{"formula": "RhCoSe4", "sg": "No. 10", "xc": "r2SCAN+rVV10", "elastic constant (C44) [GPa]": 29.4, "elastic constant (C55) [GPa]": 17.0, "elastic constant (C66) [GPa]": 20.5, "elastic constant (C15) [GPa]": -0.7, "elastic constant (C25) [GPa]": -7.4, "elastic constant (C35) [GPa]": 5.1}
{"formula": "CaMgAu2", "sg": "P4/mmm", "xc": "DFT-r2SCAN", "elastic constant (C11) [GPa]": 88.2, "elastic constant (C12) [GPa]": 58.9, "elastic constant (C13) [GPa]": 56.2, "elastic constant (C33) [GPa]": 116, "elastic constant (C44) [GPa]": 28.5, "elastic constant (C66) [GPa]": 41.7}
{"formula": "VPtS4", "sg": "No. 1", "xc": "r2SCAN+rVV10", "elastic constant (C44) [GPa]": 7.7, "elastic constant (C55) [GPa]": 10.0, "elastic constant (C66) [GPa]": 48.6, "elastic constant (C14) [GPa]": 0.5, "elastic constant (C15) [GPa]": -0.2, "elastic constant (C16) [GPa]": 0.8}
{"formula": "YAl2N3", "sg": "Cmc21", "xc": "DFT-r2SCAN", "elastic constant (C44) [GPa]": 104, "elastic constant (C55) [GPa]": 86.0, "elastic constant (C66) [GPa]": 65.4}
{"formula": "TaMg2N3", "sg": "No. 15", "xc": "DFT-r2SCAN", "elastic constant (C46) [GPa]": -33.8}
{"formula": "Cu3NiBa2Si2", "sg": "No. 156", "xc": "DFT-r2SCAN", "elastic constant (C11) [GPa]": 158, "elastic constant (C12) [GPa]": 55.1, "elastic constant (C13) [GPa]": 23.9, "elastic constant (C33) [GPa]": 112, "elastic constant (C44) [GPa]": 11.5, "elastic constant (C14) [GPa]": -0.1}
{"formula": "La2MgCo2", "sg": "Cmmm", "xc": "DFT-r2SCAN", "elastic constant (C11) [GPa]": 75.7, "elastic constant (C12) [GPa]": 30.5, "elastic constant (C13) [GPa]": 39.3, "elastic constant (C22) [GPa]": 47.9, "elastic constant (C23) [GPa]": 34.3, "elastic constant (C33) [GPa]": 77.1}
{"formula": "BiTm", "sg": "No. 225", "xc": "r2SCAN+rVV10", "elastic constant (C11) [GPa]": 155, "elastic constant (C12) [GPa]": 17.8, "elastic constant (C44) [GPa]": 28.2}
{"formula": "Sr2NiF8", "sg": "C2/m", "xc": "r2SCAN+U", "remark": "elastically unstable", "elastic constant (C44) [GPa]": 10.9, "elastic constant (C55) [GPa]": 44.5, "elastic constant (C66) [GPa]": 2.3, "elastic constant (C15) [GPa]": -7.3, "elastic constant (C25) [GPa]": 11.0, "elastic constant (C35) [GPa]": -2.4}
{"formula": "BaSc2Se4O12", "sg": "No. 2", "xc": "DFT-r2SCAN", "elastic constant (C45) [GPa]": 4.5, "elastic constant (C46) [GPa]": -3.6, "elastic constant (C56) [GPa]": 10.4}
{"formula": "La3Pt7Au2", "sg": "R-3m", "xc": "DFT-r2SCAN", "elastic constant (C11) [GPa]": 241, "elastic constant (C12) [GPa]": 127, "elastic constant (C13) [GPa]": 108, "elastic constant (C33) [GPa]": 256, "elastic constant (C44) [GPa]": 37.4, "elastic constant (C14) [GPa]": 9.0}
{"formula": "NaSb5O8", "sg": "No. 2", "xc": "DFT-r2SCAN", "elastic constant (C24) [GPa]": 13.4, "elastic constant (C25) [GPa]": 2.4, "elastic constant (C26) [GPa]": 5.1, "elastic constant (C34) [GPa]": 8.0, "elastic constant (C35) [GPa]": -8.9, "elastic constant (C36) [GPa]": 5.5}
{"formula": "CoOs(NH3)6(SCN)6", "sg": "No. 2", "xc": "r2SCAN+rVV10", "elastic constant (C24) [GPa]": -1.5, "elastic constant (C25) [GPa]": 0.2, "elastic constant (C26) [GPa]": -0.2, "elastic constant (C34) [GPa]": 0.9, "elastic constant (C35) [GPa]": -1.3, "elastic constant (C36) [GPa]": -0.1}
{"formula": "double perovskite TiMgLa2O6", "xc": "DFT-r2SCAN", "elastic constant (C46) [GPa]": -0.1}
{"formula": "PdSr2Ge2", "sg": "No. 12", "xc": "DFT-r2SCAN", "elastic constant (C46) [GPa]": -2.8}
{"formula": "ZnCu2Ti2", "sg": "No. 65", "xc": "DFT-r2SCAN", "elastic constant (C11) [GPa]": 234, "elastic constant (C12) [GPa]": 94.7, "elastic constant (C13) [GPa]": 97.4, "elastic constant (C22) [GPa]": 254, "elastic constant (C23) [GPa]": 72.3, "elastic constant (C33) [GPa]": 190}
{"formula": "Mo6Zn7O24", "sg": "No. 2", "xc": "r2SCAN+U", "elastic constant (C44) [GPa]": 21.2, "elastic constant (C55) [GPa]": 24.4, "elastic constant (C66) [GPa]": 28.6, "elastic constant (C14) [GPa]": 0.9, "elastic constant (C15) [GPa]": -10.8, "elastic constant (C16) [GPa]": -0.5}
{"formula": "Sr16V8O31", "sg": "P1", "xc": "r2SCAN+U", "elastic constant (C45) [GPa]": -0.2, "elastic constant (C46) [GPa]": -6.1, "elastic constant (C56) [GPa]": -1.8}
{"formula": "RuTiSr2O6", "sg": "No. 123", "xc": "DFT-r2SCAN", "elastic constant (C11) [GPa]": 379, "elastic constant (C12) [GPa]": 98.9, "elastic constant (C13) [GPa]": 103, "elastic constant (C33) [GPa]": 360, "elastic constant (C44) [GPa]": 94.4, "elastic constant (C66) [GPa]": 99.4}
{"formula": "Ir2Ta5Ti", "sg": "No. 115", "xc": "DFT-r2SCAN", "elastic constant (C11) [GPa]": 490, "elastic constant (C12) [GPa]": 129, "elastic constant (C13) [GPa]": 130, "elastic constant (C33) [GPa]": 470, "elastic constant (C44) [GPa]": 98.4, "elastic constant (C66) [GPa]": 99.8}
{"formula": "Sc7P3", "sg": "No. 186", "xc": "DFT-r2SCAN", "elastic constant (C11) [GPa]": 164, "elastic constant (C12) [GPa]": 61.0, "elastic constant (C13) [GPa]": 55.9, "elastic constant (C33) [GPa]": 110, "elastic constant (C44) [GPa]": 53.5}
{"formula": "MnSc2Ge2", "sg": "No. 12", "xc": "DFT-r2SCAN", "elastic constant (C44) [GPa]": 67.6, "elastic constant (C55) [GPa]": 64.2, "elastic constant (C66) [GPa]": 76.5, "elastic constant (C15) [GPa]": -3.3, "elastic constant (C25) [GPa]": -0.7, "elastic constant (C35) [GPa]": 4.9}
{"formula": "La8AsP3Te4", "sg": "No. 166", "xc": "r2SCAN+rVV10", "elastic constant (C11) [GPa]": 116, "elastic constant (C12) [GPa]": 34.9, "elastic constant (C13) [GPa]": 52.0, "elastic constant (C33) [GPa]": 102, "elastic constant (C44) [GPa]": 54.9, "elastic constant (C14) [GPa]": -22.7}
{"formula": "Ni2NbS3", "sg": "No. 11", "xc": "r2SCAN+rVV10", "elastic constant (C44) [GPa]": 57.3, "elastic constant (C55) [GPa]": 30.1, "elastic constant (C66) [GPa]": 25.2, "elastic constant (C15) [GPa]": 12.2, "elastic constant (C25) [GPa]": 19.5, "elastic constant (C35) [GPa]": 40.6}
{"formula": "CsSO3F", "sg": "No. 14", "xc": "DFT-r2SCAN", "elastic constant (C44) [GPa]": 6.6, "elastic constant (C55) [GPa]": 7.4, "elastic constant (C66) [GPa]": 8.2, "elastic constant (C15) [GPa]": 0.2, "elastic constant (C25) [GPa]": -0.7, "elastic constant (C35) [GPa]": -3.2}
{"formula": "Ga2In6Ca", "sg": "No. 12", "xc": "DFT-r2SCAN", "elastic constant (C46) [GPa]": 3.2}
{"formula": "Ti2BC", "sg": "No. 63", "xc": "DFT-r2SCAN", "elastic constant (C44) [GPa]": 159, "elastic constant (C55) [GPa]": 221, "elastic constant (C66) [GPa]": 172}
{"formula": "Zr6IrN", "sg": "P-1", "xc": "DFT-r2SCAN", "elastic constant (C24) [GPa]": -14.0, "elastic constant (C25) [GPa]": 11.6, "elastic constant (C26) [GPa]": -1.0, "elastic constant (C34) [GPa]": 4.5, "elastic constant (C35) [GPa]": 11.7, "elastic constant (C36) [GPa]": 3.1}
{"formula": "CoBiAgF6", "sg": "No. 163", "xc": "r2SCAN+U", "elastic constant (C11) [GPa]": 101, "elastic constant (C12) [GPa]": 75.4, "elastic constant (C13) [GPa]": 37.4, "elastic constant (C33) [GPa]": 33.4, "elastic constant (C44) [GPa]": 11.4, "elastic constant (C15) [GPa]": 2.4}
{"formula": "PdNi4Se8", "sg": "No. 12", "xc": "DFT-r2SCAN", "elastic constant (C11) [GPa]": 53.1, "elastic constant (C12) [GPa]": 37.2, "elastic constant (C13) [GPa]": 37.7, "elastic constant (C22) [GPa]": 139, "elastic constant (C23) [GPa]": 55.9, "elastic constant (C33) [GPa]": 134}
{"formula": "AlAuAg2F6", "sg": "No. 12", "xc": "DFT-r2SCAN", "elastic constant (C44) [GPa]": 14.6, "elastic constant (C55) [GPa]": 32.6, "elastic constant (C66) [GPa]": 12.5, "elastic constant (C15) [GPa]": 44.1, "elastic constant (C25) [GPa]": 0.4, "elastic constant (C35) [GPa]": 8.0}
{"formula": "GaPdSc", "sg": "No. 189", "xc": "DFT-r2SCAN", "elastic constant (C11) [GPa]": 192, "elastic constant (C12) [GPa]": 89.4, "elastic constant (C13) [GPa]": 103, "elastic constant (C33) [GPa]": 118, "elastic constant (C44) [GPa]": 44.4}